DFT results

MEAM (force field) run on hcp Ca [P63/mmc], started as Cmcm finished: structural energy difference ΔE relative to the fcc phase = 5.02 meV/atom